crystal & space group & case & method & remark & result \\
\hline
Cu$_2$ZnSiTeS$_3$ & No. 8 & promethium dopant on a copper site & r2SCAN with HSE06 band edges & further charges may be stable & number of unpaired non-4f electrons (q = +2) 0.00; number of unpaired non-4f electrons (q = +1) 1; number of unpaired non-4f electrons (q = 0) 0.00 \\
Cu$_2$GaAlSe$_4$ & No. 121 & samarium dopant on a copper site & r2SCAN with HSE06 band edges & - & number of unpaired non-4f electrons (q = +2) 0.00; number of unpaired non-4f electrons (q = +1) 1; number of unpaired non-4f electrons (q = 0) 0.00 \\
Cu2AlBS4 & I-4 & Gd on Cu's site, site 2c at 0 0.5 0.25 & r2SCAN with HSE06 band edges & - & number of unpaired non-4f electrons (q = +2) 0.00; number of unpaired non-4f electrons (q = +1) 1; number of unpaired non-4f electrons (q = -1) 1 \\
ceria (CeO$_2$) & - & thulium dopant on a cerium site & r2SCAN with HSE06 band edges & further charges may be stable & number of unpaired non-4f electrons (q = +2) 1; number of unpaired non-4f electrons (q = +1) 0.00; number of unpaired non-4f electrons (q = -1) 0.00 \\
Tm6UO12 & R-3 & U on Tm's site & r2SCAN with HSE06 band edges & further charges may be stable & number of unpaired non-4f electrons (q = +3) 0.00; number of unpaired non-4f electrons (q = +2) 1; number of unpaired non-4f electrons (q = +1) 0.00 \\
CsErCdTe$_3$ & No. 63 & antisite cadmium on the erbium sublattice & r2SCAN+rVV10 with HSE06 band edges & further charges may be stable & number of unpaired non-4f electrons (q = 0) 1; number of unpaired non-4f electrons (q = -1) 0.00 \\
antimonselite (Sb$_2$Se$_3$) & - & erbium dopant on an antimony site, 4c position, (x, y, z) = (0.03, 0.25, 0.24) & r2SCAN+rVV10 with HSE06 band edges & The perfect crystal gains by a distortion that a defect or a carrier set off in another calculation, so it is probably unstable at 0 K, and these numbers are for the undistorted form & number of unpaired non-4f electrons (q = +1) 1; number of unpaired non-4f electrons (q = 0) 0.00 \\
ScAlN2 & Pmc21 & Nd on Sc's site & r2SCAN with HSE06 band edges & - & number of unpaired non-4f electrons (q = +1) 1; number of unpaired non-4f electrons (q = 0) 0.00 \\
RbSmO$_2$ & No. 166 & zirconium dopant on a samarium site & r2SCAN with HSE06 band edges & further charges may be stable & number of unpaired non-4f electrons (q = +1) 0.00; number of unpaired non-4f electrons (q = 0) 1 \\
YGaS3 & Ama2 & Pm on Y's site & r2SCAN+rVV10 with HSE06 band edges & - & number of unpaired non-4f electrons (q = +1) 1; number of unpaired non-4f electrons (q = 0) 0.00 \\
clinoenstatite (MgSiO$_3$) & - & praseodymium dopant on a magnesium site, on the 4e position, fractional coordinates 0.24, 0.01, 0.46 & r2SCAN with HSE06 band edges & - & number of unpaired non-4f electrons (q = +1) 0.00; number of unpaired non-4f electrons (q = 0) 1; number of unpaired non-4f electrons (q = -1) 0.00 \\
TmOI & No. 129 & thulium vacancy & r2SCAN+rVV10 with HSE06 band edges & further charges may be stable & number of unpaired non-4f electrons (q = -2) 1; number of unpaired non-4f electrons (q = -3) 0.00 \\